Computed values

Mo2 W3 [No. 69]
functional: EAM (force field)
conventional cell volume: 315.9 Å³
number of formula units Z: 4

SnGe5Se2Te4 [Cm]
functional: PBE
cell volume (Z = 2): 657.0 Å³

Sm2ONCl [P3m1]
functional: r²SCAN
cell volume V: 94.85 Å³
number of atoms in the cell: 5
volume per atom: 18.97 Å³

In2 O8 Sn1 Te1 [No. 65]
functional: MACE-MPA-0 (machine-learned potential)
volume of the unit cell (24 atoms): 310.1 Å³

Mo1 Ta2 V1 [No. 123]
functional: N12
volume of the unit cell: 63.59 Å³
number of formula units Z: 1

Cd1 O5 Zn4 [No. 160]
functional: r2SCAN+rVV10
unit-cell volume (hexagonal axes): 373.9 Å³
number of formula units Z: 3
volume per atom: 12.46 Å³

Al3 Mn1 Sn2 Y3 [No. 189]
functional: r²SCAN
cell volume V (Z = 1): 198.1 Å³
volume per atom: 22.01 Å³

Mn3GaVSe8 [R3m]
functional: r²SCAN
volume of the unit cell (hexagonal axes): 870.1 Å³
number of atoms in the cell: 39

Ag1 Au2 Rh1 Sc4 [No. 166]
functional: r²SCAN
unit cell volume (hexagonal axes): 450.8 Å³
number of atoms in the cell: 24

Sc4Bi3Se [Cmmm]
functional: r²SCAN
unit cell volume (Z = 2): 407.5 Å³

As1 Co8 Sb3 [No. 99]
functional: SevenNet-l3i5 (machine-learned potential)
unit cell volume: 166.8 Å³
number of formula units Z: 1

Ge5 Si1 Sn4 [No. 160]
functional: PET-OMAD-S (machine-learned potential)
cell volume (hexagonal axes): 808.6 Å³
number of atoms in the cell: 30
volume per atom: 26.95 Å³

ZnPbTe2 [P-4m2]
functional: BLYP
conventional cell volume: 164.1 Å³
number of formula units Z: 1

Al1 Ga3 N3 P1 [No. 160]
functional: SevenNet-l3i5+D3(BJ) (machine-learned potential)
cell volume (hexagonal axes, Z = 3): 309.3 Å³

epsilon-InSe
functional: r2SCAN+D4
unit-cell volume (8 atoms): 238.5 Å³

La2 Mg1 O4 [No. 139]
functional: PBEsol
volume of the conventional unit cell (14 atoms): 186.8 Å³

Y2MnZnC [P4/mmm]
functional: r²SCAN
unit cell volume: 95.60 Å³
number of atoms in the cell: 5

Pd1 Zn5 [No. 38]
functional: r2SCAN+rVV10
unit cell volume (Z = 2): 164.7 Å³

Ge2 Mg1 Si1 Y1 [No. 156]
functional: LDA
unit-cell volume: 102.3 Å³
number of formula units Z: 1

Mg7 Sr1 Zn5 [No. 44]
functional: r²SCAN
unit cell volume (26 atoms): 517.7 Å³
volume per atom: 19.91 Å³

Y3Fe5O12 garnet
functional: r2SCAN0
unit cell volume: 1874 Å³
number of atoms in the cell: 160

Mg2 S1 Se1 [No. 115]
functional: r2SCANh
cell volume (4 atoms): 97.64 Å³

Al2BAs3 [P3m1]
functional: LDA
volume of the conventional unit cell (Z = 1): 116.0 Å³

Cs1 Hf3 N5 Zr1 [No. 6]
functional: r2SCAN+rVV10
cell volume V (Z = 2): 365.0 Å³